Simulation summary

| Crystal | Space group | System | Method | Result |
|---|---|---|---|---|
| KMgH9C2O10 | P-1 | - | r2SCAN meta-GGA | electric field gradient (EFG) V_zz at potassium nuclei 1.83 ×10²¹ V/m²; potassium electric field gradient (EFG) asymmetry parameter 0.68; absolute value of eQV_zz/h at the potassium nucleus 2.67 MHz; highest K NQR frequency 1.43 MHz; electric field gradient (EFG) V_zz at magnesium nuclei 0.33 ×10²¹ V/m²; magnesium electric field gradient (EFG) asymmetry parameter 0.29 |
| Ba1 Sr2 Zn6 | P6/mmm | - | r2SCAN meta-GGA | reflectance at a wavelength of 450 nm 60 %; reflectance at a wavelength of 550 nm 66 %; reflectance at a wavelength of 633 nm 69 %; reflectance at a wavelength of 650 nm 70 % |
| Ta1 W4 | R-3m | +2% (11-20) biaxial strain | r2SCAN+SOC | V/N 16.6 Å3/atom |
| Co1 Cr4 O8 Zn1 | F-43m | T = 300 K | r2SCAN+U | force from third-order IFCs as % of that from second-order IFCs at classical thermal displacements 15; four-phonon share of heat-carrying phonon scattering in per cent 5; coherence contribution to lattice thermal conductivity in percent 1 |